Simulation summary

With r2SCAN, we obtain for triclinic W2CrTeO12 [P1] a r²SCAN energy gap without spin-orbit interaction of 2.04 eV.
Calculations on NaTl3Be2Cl8 [P-3m1] with r2SCAN yield a r²SCAN energy gap without spin-orbit interaction of 4.76 eV.
With r2SCAN, we obtain for CsK2LiH4 [Cmcm] a r²SCAN energy gap without spin-orbit interaction of 3.81 eV.
Calculations on C8H3BrS3 [P21/c] with r2SCAN yield a r²SCAN energy gap without spin-orbit interaction of 3.00 eV.
Calculations on C14H12O4S [Cc] with r2SCAN yield a r²SCAN energy gap without spin-orbit interaction of 2.78 eV.
With r2SCAN, we obtain for tetragonal Mg4CsSbP2 [P4/mmm] a r²SCAN energy gap without spin-orbit interaction of 1.36 eV.
With r2SCAN, we obtain for monoclinic BiSrF7 [P21/m] a r²SCAN energy gap without spin-orbit interaction of 2.82 eV.
With r2SCAN, we obtain for tetragonal HfP4S12 [I41/a] a r²SCAN energy gap without spin-orbit interaction of 2.16 eV.
Calculations on monoclinic Ga2BaSi2O8 [P21/c] with r2SCAN yield a r²SCAN energy gap without spin-orbit interaction of 4.88 eV.
With r2SCAN, we obtain for orthorhombic BiBaLiS3 [Pnma] a r²SCAN energy gap without spin-orbit interaction of 1.85 eV.
With r2SCAN, we obtain for C7H13N3O3 [P-1] a r²SCAN energy gap without spin-orbit interaction of 5.24 eV.
With r2SCAN, we obtain for orthorhombic WTaRbO6 [Imma] a r²SCAN energy gap without spin-orbit interaction of 3.26 eV. When WTaRbO6 (Fd-3m) is measured, the band gap is 3.8 eV (powder).
With r2SCAN, we obtain for LiHgOCl [Pmma] a r²SCAN energy gap without spin-orbit interaction of 2.30 eV.
Calculations on C16H17NO3S [P-1] with r2SCAN yield a r²SCAN energy gap without spin-orbit interaction of 3.13 eV.
With r2SCAN, we obtain for triclinic C7H5NO4 [P-1] a r²SCAN energy gap without spin-orbit interaction of 2.99 eV.
Calculations on trigonal CoLaTeO6 [P312] with r2SCAN yield a r²SCAN energy gap without spin-orbit interaction of 2.27 eV.